We ran r²SCAN on Cs2RbCdF6 (Fm-3m) and found that its cell volume (40 atoms) is 851.2 Å³ and its volume per atom is 21.28 Å³.
We ran GGA-PBE on ZrGeSi (Fdd2, no. 43) and found that its cell volume V is 419.3 Å³ and its number of formula units Z is 8.
We ran r2SCAN+rVV10 on AlSb (F-43m) and found that its volume of the conventional unit cell is 233.5 Å³ and its number of formula units Z is 4.
When WO<sub>2</sub> (tungsten(IV) oxide) (Pa-3, no. 205) is calculated with PET-OMat-S (machine-learned potential), the unit cell volume is 137.2 Å³ and the number of atoms in the cell is 12.
We ran r²SCAN on HfZr2TiN4 (C2/m) and found that its unit cell volume is 181.5 Å³ and its number of formula units Z is 2.
When Pb4SnTe5 (I4/mmm) is calculated with HSE, the volume of the conventional unit cell is 682.6 Å³ and the number of atoms in the cell is 20.
We ran GGA-PBEsol on ilmenite cadmium metastannate and found that its unit-cell volume (hexagonal axes, 30 atoms) is 391.8 Å³.
We ran rev-vdW-DF2 on ZrPdAl (P6<sub>3</sub>/mmc, no. 194) and found that its volume of the unit cell is 105.9 Å³, its number of formula units Z is 2 and its volume per atom is 17.65 Å³.
We ran BLYP on BaZn2Al3 (P6/mmm) and found that its conventional cell volume (Z = 1) is 136.0 Å³.
We ran r²SCAN on HfTaGe (P4/nmm, no. 129) and found that its unit cell volume (Z = 2) is 109.4 Å³ and its volume per atom is 18.24 Å³.
We ran r2SCAN+U on Cu<sub>5</sub>O<sub>2</sub>(AsO<sub>4</sub>)<sub>2</sub> (P-1, no. 2) and found that its conventional cell volume is 203.3 Å³ and its number of formula units Z is 1.
When beta-quartz silicon(IV) oxide is calculated with GGA-PBE, the cell volume V is 128.0 Å³, the number of formula units Z is 3 and the volume per atom is 14.22 Å³.
We ran r²SCAN on LiCuAl2S4 (I-4) and found that its conventional cell volume (16 atoms) is 302.4 Å³ and its volume per atom is 18.90 Å³.
We ran r²SCAN on Ir (iridium) and found that its unit-cell volume (4 atoms) is 56.91 Å³ and its volume per atom is 14.23 Å³.
When MoGa2B2 (Imm2) is calculated with PET-MAD-S 1.6 (machine-learned potential), the volume of the unit cell is 124.4 Å³ and the number of atoms in the cell is 10.
When MoReS<sub>2</sub>Te<sub>2</sub> (Pmn2<sub>1</sub>, no. 31) is calculated with r2SCAN+D3(BJ), the unit-cell volume is 258.3 Å³ and the number of atoms in the cell is 12.
We ran r²SCAN on Co<sub>4</sub>Ni<sub>5</sub> (I4/m, no. 87) and found that its unit cell volume is 192.6 Å³ and its number of atoms in the cell is 18.
When Zr<sub>2</sub>ZnAl<sub>3</sub> (R-3m, no. 166) is calculated with GGA-PBEsol, the cell volume (hexagonal axes) is 305.5 Å³, the number of atoms in the cell is 18 and the volume per atom is 16.97 Å³.
We ran HSE on TaV<sub>3</sub>Pt<sub>4</sub> (Fmm2, no. 42) and found that its conventional cell volume (32 atoms) is 463.8 Å³ and its volume per atom is 14.49 Å³.
We ran SG4 on Na<sub>2</sub>TlPS<sub>4</sub> (I-42m, no. 121) and found that its cell volume (16 atoms) is 388.6 Å³.
We ran r²SCAN on CaThPd<sub>6</sub>B (R3m, no. 160) and found that its cell volume (hexagonal axes) is 450.1 Å³ and its number of formula units Z is 3.
When HfSb2 (P4/nmm) is calculated with r²SCAN, the unit cell volume is 145.4 Å³ and the number of atoms in the cell is 6.
When Cs<sub>2</sub>TlCrF<sub>6</sub> (Fm-3m, no. 225) is calculated with MACE-MPA-0 (machine-learned potential), the cell volume is 844.8 Å³ and the number of formula units Z is 4.
We ran r2SCAN+U on Rb<sub>2</sub>MnCl<sub>5</sub> (Cmc2<sub>1</sub>, no. 36) and found that its unit-cell volume is 1001 Å³ and its number of atoms in the cell is 32.
We ran r²SCAN on K<sub>2</sub>Pt<sub>3</sub>Ge (Cmcm, no. 63) and found that its unit cell volume (Z = 4) is 471.6 Å³.
We ran r2SCAN+D3 on Sc<sub>5</sub>Sn<sub>3</sub> (P6<sub>3</sub>/mcm, no. 193) and found that its unit-cell volume is 367.7 Å³ and its number of atoms in the cell is 16.
When Li2PbGeS4 (I-4) is calculated with PBE+D3, the unit cell volume (16 atoms) is 381.8 Å³ and the volume per atom is 23.86 Å³.
When Pb<sub>2</sub>CGe (P3m1, no. 156) is calculated with PET-MAD-S 1.6 (machine-learned potential), the unit cell volume (4 atoms) is 101.1 Å³.
When Tl<sub>2</sub>LaPrS<sub>4</sub> (P2/m, no. 10) is calculated with r2SCAN+rVV10, the unit cell volume is 227.8 Å³ and the number of formula units Z is 1.
When rock-salt lutetium monoselenide (Fm-3m, no. 225) is calculated with HSE, the unit cell volume (Z = 4) is 177.6 Å³ and the volume per atom is 22.20 Å³.
When Cd<sub>2</sub>HgZnTe<sub>2</sub>SeS (Pmm2, no. 25) is calculated with HSE, the cell volume is 236.1 Å³ and the number of formula units Z is 1.
When ordered WSe<sub>1.75</sub>Te<sub>0.25</sub> (P3m1, no. 156) is calculated with PET-OMAD-S+D3(BJ) (machine-learned potential), the conventional cell volume (12 atoms) is 231.8 Å³.